Crystal; Symmetry; Theory; Density of states at the Fermi energy [per eV per atom]
Ca2AgZn3Sn4; P-4m2; r²SCAN; 0.25
Sc3Ru2In; P4/mmm; r²SCAN; 0.48
YIr2GeSi; P4/nmm, No. 129; r²SCAN; 0.40
RhCuGe; P4/nmm; r²SCAN; 0.14
γ-ZrH; -; r²SCAN; 0.43
Ag2HgSnSe2S2; Fmm2; r2SCAN+rVV10; 0.003
UCo5; R-3m, No. 166; r²SCAN; 0.85
LiRh; P-6m2, No. 187; r²SCAN; 0.54
ordered ScSb0.75P0.25; Cmmm, No. 65; r²SCAN; 0.15
Mg2Ir5GeB2; P4/mbm, No. 127; r²SCAN; 0.12
Ba2Sr2Pt3; C2/m, No. 12; r²SCAN; 0.38
CeNi5B2; Immm, No. 71; r²SCAN; 0.54
Ti5MoSn2; I4/mmm; r²SCAN; 0.79
NbNi6Ge; P-6m2; r²SCAN; 0.35
Mg4AgAu5; P4/mmm; r²SCAN; 0.26
SrIr2InSn; P4/nmm, No. 129; r²SCAN; 0.39
Ti3Ni7P4; C2/m, No. 12; r²SCAN; 0.52
Mg7Al; P-6m2; r²SCAN; 0.37
La6SnSe3S2; C2/m, No. 12; r2SCAN+rVV10; 0.44
Y3Mg3Pt2Ga; P-62m, No. 189; r²SCAN; 0.73
Au2Zn5; C2/c, No. 15; r²SCAN; 0.29
Sr3Sn2N2; P21/m; r2SCAN+rVV10; 0.19
MoHS; P2_1/m, No. 11; r2SCAN+rVV10; 0.31
Zr3PtAu2Al3; P-62m; r²SCAN; 0.32
TaRuS4; Pmn2_1, No. 31; r2SCAN+rVV10; 0.18
Ti5In2Sb; I4/mmm, No. 139; r²SCAN; 0.80
CaCo2Zn9; I4_1/amd, No. 141; r²SCAN; 0.42
ScTa2C2; C2/c, No. 15; r²SCAN; 0.37
Hf4In3; P6/mmm; r²SCAN; 0.28
NbNiTe2; P2_1/c, No. 14; r2SCAN+rVV10; 0.44
LaPd2GaSi; P4/nmm, No. 129; r²SCAN; 0.66
Pd12PtAg3; P4/mmm, No. 123; r²SCAN; 1.01